DFT results

vdW-DF3-opt1 gives Rb2LaBiTe2S2 (P2/m) (remark: doubtful: the cell and its end members may not have kept one structure) a mixing enthalpy with respect to P2/m Rb2LaBiTe4 and P2/m Rb2LaBiS4 of 40.76 meV per atom.